CsRbO (space group R-3m); rev-vdW-DF2; computed electronic band gap of an unsupported layer 0.31 eV
lanthanum tritelluride (space group Cmcm); rev-vdW-DF2; computed electronic band gap of an unsupported layer 0.00 eV